Simulation summary

Q: What does r2SCAN+rVV10 give for the yttrium zinc telluride Y$_2$ZnTe (space group R-3m)?
A: The field gradient Vzz (Y) is 0.12 ×10²¹ V/m², the field gradient's asymmetry (Y) is 0.00, the field gradient Vzz (Zn) is -7.19 ×10²¹ V/m², the field gradient's asymmetry (Zn) is 0.00, the quadrupole coupling size (Zn) is 21.2 MHz and the highest NQR line (Zn) is 6.36 MHz.